Calculated properties

BaSrZr2O6 (P4/mmm)
functional: PBEsol
remark: doubtful
unit cell volume (10 atoms): 143.1 Å³
volume per atom: 14.31 Å³

InGeSe3 (R-3)
functional: r2SCAN+rVV10
cell volume (hexagonal axes, 30 atoms): 765.6 Å³
volume per atom: 25.52 Å³

PdIrGe (P4/nmm)
functional: PBE
conventional cell volume (Z = 2): 96.43 Å³
volume per atom: 16.07 Å³

In4Al3P4Sb3 (R3m)
functional: PET-OMAD-S (machine-learned potential)
cell volume V (hexagonal axes): 1125 Å³
number of formula units Z: 3

ScInN2 (C2/m)
functional: SevenNet-0 (machine-learned potential)
cell volume V: 294.4 Å³
number of formula units Z: 6

PbHg2ZnTe3S (Pmm2)
functional: r2SCAN
volume of the conventional unit cell: 269.7 Å³
number of atoms in the cell: 8

BiP (R3m)
functional: r2SCAN
cell volume (hexagonal axes): 156.8 Å³
number of atoms in the cell: 6
volume per atom: 26.13 Å³

portlandite Ca(OH)2
functional: LAK
unit cell volume (5 atoms): 54.00 Å³

Ga2BAlN3Sb (Pm)
functional: HSE06
volume of the conventional unit cell (8 atoms): 102.8 Å³
volume per atom: 12.85 Å³

monoclinic AlGaO3
functional: TPSS
cell volume: 204.3 Å³
number of formula units Z: 4

Al4C2Ge (R3m)
functional: PBE
unit cell volume (hexagonal axes): 306.5 Å³
number of formula units Z: 3

Pb2SnTiO6 (Fm-3m)
functional: LDA
unit cell volume (Z = 4): 495.5 Å³

alpha-Si3N4 (P31c)
functional: GFN1-xTB (tight binding)
unit-cell volume: 320.1 Å³
number of formula units Z: 4

Nb3WO8 (C2/m)
functional: PBEsol
unit-cell volume (24 atoms): 275.4 Å³

InAuO2 (P63/mmc)
functional: SevenNet-0 (machine-learned potential)
unit cell volume (8 atoms): 123.3 Å³

CdSiAs2 (P-42c)
functional: HSE06
unit cell volume: 384.8 Å³
number of formula units Z: 4
volume per atom: 24.05 Å³

Sr2Ag4Si3 (I-4m2)
functional: PBEsol
volume of the conventional unit cell (Z = 2): 386.5 Å³
volume per atom: 21.47 Å³

CuNbO3 (R-3)
functional: r2SCAN
unit cell volume (hexagonal axes, 30 atoms): 341.0 Å³
volume per atom: 11.37 Å³

TiSi (Cmmm)
functional: PBEsol
cell volume V: 56.70 Å³
number of atoms in the cell: 4

Zr2MoRh (P4/mmm)
functional: SCAN
cell volume V (Z = 1): 71.74 Å³
volume per atom: 17.94 Å³

LaMg2Ag4 (I4/mmm)
functional: r2SCAN
unit cell volume (Z = 2): 291.6 Å³

Ga2Al3NSb4 (R3m)
functional: r2SCAN
cell volume V (hexagonal axes, 30 atoms): 757.8 Å³

Cs3TaS4 (Pnma)
functional: r2SCANh
unit cell volume: 1174 Å³
number of atoms in the cell: 32

ordered Mg0.5Zn0.5Se (R3m)
functional: SevenNet-l3i5 (machine-learned potential)
volume of the conventional unit cell (hexagonal axes): 304.4 Å³
number of atoms in the cell: 12